Computed values

## SrAu2GeS4 (space group I222)
r²SCAN results
powder SHG coefficient: 9.63 pm/V
maximum SHG coefficient d for parallel pump and harmonic polarizations: 13.2 pm/V
Miller's ratio: 0.064 pm/V

## monoclinic lithium triniobate (space group #8)
r²SCAN results
powder SHG coefficient: 3.33 pm/V
maximum SHG coefficient d for parallel pump and harmonic polarizations: 4.94 pm/V
Miller's ratio: 0.076 pm/V

## monoclinic MgHgSe2 (space group #8)
r²SCAN results
powder SHG coefficient: 36.4 pm/V
maximum SHG coefficient d for parallel pump and harmonic polarizations: 50.7 pm/V
Miller's ratio: 0.201 pm/V

## monoclinic ZrTi2O6 (space group #8)
r²SCAN results
powder SHG coefficient: 6.40 pm/V
maximum SHG coefficient d for parallel pump and harmonic polarizations: 9.35 pm/V
Miller's ratio: 0.076 pm/V

## tetragonal BaGe2P2 (space group #105)
r²SCAN results
powder SHG coefficient: 41.7 pm/V
maximum SHG coefficient d for parallel pump and harmonic polarizations: 79.4 pm/V
Miller's ratio: 0.044 pm/V

## BaTaNbS6 (space group P3)
r²SCAN results
powder SHG coefficient: 30.7 pm/V
maximum SHG coefficient d for parallel pump and harmonic polarizations: 44.1 pm/V
Miller's ratio: 0.077 pm/V

## rhombohedral CdGa4As4Se (space group #160)
r²SCAN results
powder SHG coefficient: 106 pm/V
maximum SHG coefficient d for parallel pump and harmonic polarizations: 148 pm/V
Miller's ratio: 0.110 pm/V

## rhombohedral MgCdSe2 (space group #160)
r²SCAN results
powder SHG coefficient: 10.6 pm/V
maximum SHG coefficient d for parallel pump and harmonic polarizations: 14.7 pm/V
Miller's ratio: 0.142 pm/V

## cubic InAl3Sb4 (space group #215)
r²SCAN results
powder SHG coefficient: 77.2 pm/V
maximum SHG coefficient d for parallel pump and harmonic polarizations: 105 pm/V
RI: 3.316
Miller's ratio: 0.077 pm/V

## Sr6Ta2O11 (space group P1)
r²SCAN results
powder SHG coefficient: 0.45 pm/V
maximum SHG coefficient d for parallel pump and harmonic polarizations: 0.80 pm/V
Miller's ratio: 0.025 pm/V